{"compound": "Rb2LaPaTe4", "space_group": "P2/m, #10", "method": "HSE06", "calculated E_g [eV]": 0.00}
{"compound": "Ti3MoRu", "space_group": "Cmcm, #63", "method": "r2SCAN", "total magnetic moment per atom [μB/atom]": 0.22}